Simulation summary

According to r2SCAN meta-GGA, Pd6Al2B (Fm-3m) has a palladium electric field gradient (Vzz) of -3.74 ×10²¹ V/m², a palladium electric field gradient (EFG) asymmetry parameter of 0.00, a Pd quadrupolar coupling magnitude of 59.7 MHz, a maximum palladium nuclear quadrupole resonance (NQR) frequency of 17.9 MHz, an aluminum electric field gradient (Vzz) of 0.00 ×10²¹ V/m² and a boron electric field gradient (Vzz) of 0.00 ×10²¹ V/m². According to HSE06 hybrid DFT, an indium substitutional on aluminum in a-Zr2Al2O7 (remark: this method failed its lab check; a learned potential made the glass) has a standard deviation of the (0/-1) trap level above EV among sites of 0.34 eV, a standard deviation of the (-1/-2) trap level above EV among sites of 0.37 eV and a standard deviation of the (0/-2) trap level above EV among sites of 0.26 eV. At the r2SCAN+rVV10 level, TlCdInBr4 (P21/m) shows a thallium electric field gradient (Vzz) of 6.29 ×10²¹ V/m², a thallium electric field gradient (EFG) asymmetry parameter of 0.90, a cadmium electric field gradient (Vzz) of 4.17 ×10²¹ V/m², a cadmium electric field gradient (EFG) asymmetry parameter of 0.10, an indium electric field gradient (Vzz) of -1.93 ×10²¹ V/m² and an indium electric field gradient (EFG) asymmetry parameter of 0.84. According to r2SCAN meta-GGA, Ni4Pd5Cu (P4/mmm) has a real part of the dielectric function at 633 nm of -15 and an ε2 at 633 nm of 18. According to r2SCAN+rVV10, Na2Mg(SO4)2·16H2O (P-1) has a bulk modulus (K) of 28.0 GPa. According to r2SCAN meta-GGA, MoPd2Au2 (P-3m1) has a molybdenum electric field gradient (EFG) asymmetry parameter of 0.00, a palladium electric field gradient (Vzz) of 4.84 ×10²¹ V/m² and a palladium electric field gradient (EFG) asymmetry parameter of 0.00. According to r2SCAN meta-GGA, Ba2As2O5 (P21/c) (temperature: 300 K) has a heat-carrier mean free path (median) of 9.4 nm, a median heat-carrier speed of 1.9 km/s and a thermal-conductivity-weighted median phonon lifetime of 4.4 ps. According to r2SCAN+rVV10, Sc3ZrSb4 (Cmmm) has a zirconium electric field gradient (Vzz) of 0.82 ×10²¹ V/m², a zirconium electric field gradient (EFG) asymmetry parameter of 0.21, a Zr quadrupolar coupling magnitude of 3.49 MHz and a maximum zirconium nuclear quadrupole resonance (NQR) frequency of 1.04 MHz. According to r2SCAN+rVV10, Ag2HgSnSe3S(110) (Cm) (terminated by a half-occupied layer of Hg over Se) has an average surface energy of the two slab faces of 0.39 J m-2 and a half the trace of the mean surface stress tensor (tensile positive) of 0.2 N/m. At the r2SCAN+U level, the (001) surface of LaCrO3 (Pnma) (ending in 2 O over O) shows a sphere-integrated magnetisation of the outermost chromium atoms of 2.26 μ_B. According to r2SCAN meta-GGA, YRhAl4 (Cmcm) has a single-crystal elastic constant C11 of 187 GPa, a single-crystal elastic constant C12 of 46.9 GPa, a single-crystal elastic constant C13 of 76.1 GPa, a single-crystal elastic constant C22 of 193 GPa, a single-crystal elastic constant C23 of 64.8 GPa and a single-crystal elastic constant C33 of 143 GPa. At the r2SCAN+rVV10 level, Ga3Re(NO2)4(NO3)16 (P1) shows a bulk modulus K of 15 GPa.